DFT results

We ran PET-OMat-S+D3(BJ) (machine-learned potential) on In2GaAlSb4 (space group I-4) and found that its cell volume V is 509.2 Å³, its number of atoms in the cell is 16 and its volume per atom is 31.83 Å³. When NaIn$_{2}$Cl$_{3}$ (space group Immm) is calculated with GGA-PBEsol, the cell volume V is 330.8 Å³, the number of formula units Z is 2 and the volume per atom is 27.57 Å³.